{"compound": "Mg3MnN3", "space_group": "Cmcm", "system": "neutral manganese vacancy, 28-atom supercell, referenced to the pure elements", "method": "r²SCAN+rVV10", "ΔE_f [eV]": 5.26}